Simulation summary

According to HSE06 hybrid DFT, the (0001) surface of YCo(CN)6 in P63/mmc (ending in half a plane of Co over 3 C, from the bulk band edges) has a surface electron affinity of 2.5 eV.
At the HSE06 hybrid DFT level, a silicon dopant on an aluminum site (Si_Al) in BaAl4O7 in Pnma (Wyckoff 8d, x = 0.09, y = 0.63, z = 0.29) (remark: further charges may be stable) shows a transition level above valence band (+1/-1) of 5.93 eV and a transition level below conduction band (+1/-1) of 0.10 eV.
According to r2SCAN meta-GGA, SrIr2In9 in P6/mmm has a lattice constant a of 8.936 Å, a lattice constant c of 4.254 Å, a density of 8.498 g/cm³, a mean distance to the nearest neighbour of 2.847 Å, a shortest distance from Sr to its first shell of neighbours of 3.824 Å and a longest distance from Sr to its first shell of neighbours of 4.468 Å.
At the r2SCAN meta-GGA level, Ti3Rh2In3 in P-62m shows a shear modulus of 63 GPa and a Young's modulus of 163 GPa.
According to r2SCAN meta-GGA, CrTa2Se4 in C2/m has a bulk modulus of 83 GPa.
According to r2SCAN+rVV10 with HSE06 band edges, an Os(0001) contact to 1L-MoS2 (remark: this method failed a lab check: a barrier's change between two contacts, against spectra) has an electron barrier of 0.631 eV and a hole barrier of 1.446 eV.
At the SevenNet-0 (machine-learned potential) level, Sr2CaMgPb2 in Pmc2_1 ((1,1) superlattice) shows an energy of formation of -0.5 eV/atom.
At the HSE06 hybrid DFT level, Rb2MnSe2 in Ibam shows a calculated least direct gap of 3.29 eV.
According to r2SCAN meta-GGA, Tl2ZnNp3O12 in C2/m has a volume of 17 Å³/atom.
According to HSE06 hybrid DFT, C8H8Br2CoN2S2 (10-1) in C2/c (Br-terminated, with 2 H beneath, from the bulk band edges) has a surface electron affinity of 4.0 eV.
According to r2SCAN + SOC, Mg3In2Se6 in R3 has a undoped conductivity over relaxation time (900 K) of 0.00060 ×10¹⁸ per Ω m s.
According to r2SCAN meta-GGA, SrMg6In2 in P4/mmm has a colour CIELAB (L*) of 89, a colour CIELAB (a*) of 1, a colour CIELAB (b*) of 1 and a colour CIELAB (C*) of 2.
According to r2SCAN meta-GGA, Cs6Rb2Au2O in C2/m has a plasma frequency of 1.76 eV, a rms Fermi velocity of 3.83 ×10⁵ m/s, a resistivity times mean free path of 63.8 ×10⁻¹⁶ Ω m², a lowest plasma frequency of 1.21 eV, a highest plasma frequency of 1.98 eV and a resistivity times mean free path along best axis of 52.7 ×10⁻¹⁶ Ω m².
According to r2SCAN+rVV10, Sn6As2Te3Se in C2/m has a states at the Fermi level per eV per atom of its element (Se 4p) of 0.22.
At the r2SCAN+rVV10 level, AcTe2 in P4/nmm shows an energy of formation of -1.7 eV/atom.
According to r2SCAN with HSE06 band edges, tin on the calcium site (Sn_Ca) in Ca6SnO8 in Fm-3m (remark: further charges may be stable) has a zero phonon line (hole capture at charge 0) of 3.03 eV, a relaxation energy (hole capture at charge 0) of 1.13 eV, a mean phonon energy (hole capture at charge 0) of 53 meV, a lower bound on the Huang Rhys factor (hole capture at charge 0) of 21.1, a classical barrier to nonradiative capture (hole capture at charge 0) of 0.80 eV and an emission peak if radiative (hole capture at charge 0) of 1.90 eV.
According to MACE-MPA-0 (machine-learned potential), WFeIr2 in P4/mmm has an energy of formation of -0.2 eV/atom.
According to r2SCAN meta-GGA, CaAu2Zn10 in Fmmm has a colour CIELAB (L*) of 88, a colour CIELAB (a*) of 1, a colour CIELAB (b*) of 5 and a colour CIELAB (C*) of 5.
According to HSE06 hybrid DFT, Be2Ga4Sn2GeO14 in P1 has a volume of 10 Å³/atom.
At the WC level, a mercury dopant on an aluminum site (Hg_Al) (site 4 of 6) in ScAl3N4 in P3m1 (site fraction 1/18) (remark: doubtful: the moment doesn't fit the electron count, so bands are partly filled on this k-mesh) shows a net spin moment of the cell of 0.858 μB and a largest spin moment on one atom of 0.166 μB.
At the r2SCAN+rVV10 shifted to the HSE06 gap level, CsGaSe2-mC64 in C2/c shows a refractive index at long wavelengths of 2.21, an electronic permittivity of 4.89, a refractive index at 589 nm of 2.32, a birefringence at long wavelengths of 0.018, a birefringence at 589 nm of 0.033 and a Abbe number of 14.
According to r2SCAN+rVV10, I41md NbP(103) on F-43m BeSe(110) has a shortest distance across of 2.14 Å and an interface dipole of 0.263 eV.
According to r2SCAN+rVV10, SnTe2 (tin ditelluride) in Pbca has a sunlight absorbed by an opaque piece of 58 %, a daylight through a 10 nm film of 33 % and a mean interband ε2 from 800 to 2500 nm of 12.
According to HSE06+D3, Be2PoTe in P-4m2 has an energy of formation of -0.3 eV/atom.
According to HSE06 hybrid DFT, tellurium on the sodium site (Te_Na) in Na2Te2O5 (sodium ditellurite) in C2/c (8f (0.17, 0.01, 0.71)) has a transition level above valence band (+3/+1) of 1.58 eV, a transition level below conduction band (+3/+1) of 2.51 eV, a transition level above valence band (+1/-1) of 2.41 eV and a transition level below conduction band (+1/-1) of 1.68 eV.
According to r2SCAN meta-GGA, Ba2Pd6PtGe in C2/m has a field gradient Vzz (Ba) of 2.15 ×10²¹ V/m², a quadrupole coupling size (Ba) of 12.3 MHz, a highest NQR line (Ba) of 6.20 MHz, a field gradient Vzz (Ge) of -13.7 ×10²¹ V/m² and a field gradient's asymmetry (Ge) of 0.08.
According to r2SCAN meta-GGA, amorphous TaP (atomic ratio Ta:P = 80:20) (remark: a learned potential made the glass; this method failed its lab check) has a total thermal conductivity (100 K) of 1.68 W/(m K), a total thermal conductivity (150 K) of 2.37 W/(m K), a total thermal conductivity (200 K) of 3.04 W/(m K), a total thermal conductivity (250 K) of 3.71 W/(m K), a total thermal conductivity (400 K) of 5.79 W/(m K) and a total thermal conductivity (500 K) of 7.22 W/(m K).
At the r2SCAN meta-GGA level, Zr4N3 in C2/m shows an interband ε2 (0.5 eV) of 35, an interband ε2 (0.75 eV) of 23, an interband ε2 (1 eV) of 20, an interband ε2 (1.25 eV) of 19, an interband ε2 (1.5 eV) of 21 and an interband ε2 (2 eV) of 16.
According to r2SCAN+rVV10, Ga2HfCl6 in P-31m has an electrons per atom (filled shells, Ga 4s) of 2.0, a band centre from the valence band top (filled shells, Ga 4s) of -2.68 eV, an electrons per atom (filled shells, Ga 4p) of 0.8, an electrons per atom (filled shells, Hf 5d) of 2.4, an electrons per atom (filled shells, Cl 3p) of 5.4 and a band centre from the valence band top (filled shells, Cl 3p) of -2.98 eV.
At the r2SCAN+rVV10 with HSE06 band edges level, As on Ge's site in GeS in P21/m (in the growth that favours it most) (remark: The perfect crystal gains by a distortion that a defect or a carrier set off in another calculation, so it is probably unstable at 0 K, and these numbers are for the undistorted form) shows a formation energy with Fermi level in mid gap of 1.10 eV.
At the r2SCAN meta-GGA level, Sr2ScAlS5 in Cmc2_1 shows a powder d of 3.09 pm/V, a largest d with pump and harmonic polarised alike of 4.60 pm/V and a Miller ratio of 0.045 pm/V.
At the r2SCAN meta-GGA level, Rb2Pd3S4 in Fmmm shows an elastic constant (C44) of 8.1 GPa, an elastic constant (C55) of 7.8 GPa and an elastic constant (C66) of 10.8 GPa.